First-principles data

Crystal; Symmetry; Functional; Result
monoclinic CuMgP2O7; C2, monoclinic; r²SCAN; "electron density of states mass 18 m_e; effective density of conduction states at 300 K 1.9e+21 per cm³; distance to the next conduction band of its spin 4.17 eV; hole mass 14 m_e; hole density of states mass 12 m_e; effective density of valence states at 300 K 1e+21 per cm³"
trigonal Mo3Te4Se2; P3m1, trigonal; r2SCAN+rVV10; "electron density of states mass 1.5 m_e; effective density of conduction states at 300 K 4.4e+19 per cm³; distance to the next conduction band 0.89 eV; hole mass 1.3 m_e; hole density of states mass 2.1 m_e; effective density of valence states at 300 K 7.4e+19 per cm³"
RhS2; Pnma; r²SCAN; "electron density of states mass 2.8 m_e; effective density of conduction states at 300 K 1.2e+20 per cm³; distance to the next conduction band 0.00 eV; hole mass 1.5 m_e; hole density of states mass 3.6 m_e; effective density of valence states at 300 K 1.7e+20 per cm³"
monoclinic LiAc3Cr2O9; C2, monoclinic; r2SCAN+U; "electron density of states mass 18 m_e; effective density of conduction states at 300 K 1.8e+21 per cm³; distance to the next conduction band of its spin 0.00 eV; hole mass 7.2 m_e; hole density of states mass 12 m_e; effective density of valence states at 300 K 1e+21 per cm³"